First-principles data

formula & space group & case & functional & result \\
\hline
LiN3 & C2/m & holes & HSE06 + spin-orbit coupling & thermoelectric power at room temperature and a carrier density of 1e+18 cm⁻³ 640 μV/K; thermoelectric power at room temperature and a carrier density of 1e+19 cm⁻³ 442 μV/K; thermoelectric power at room temperature and a carrier density of 1e+20 cm⁻³ 247 μV/K; thermoelectric power at room temperature and a carrier density of 1e+21 cm⁻³ 89 μV/K \\
ZnO & F-43m, #216 & electron transport & HSE06 + spin-orbit coupling & thermoelectric power at room temperature and a carrier density of 1e+18 cm⁻³ -313 μV/K; thermoelectric power at room temperature and a carrier density of 1e+19 cm⁻³ -136 μV/K; thermoelectric power at room temperature and a carrier density of 1e+20 cm⁻³ -36 μV/K \\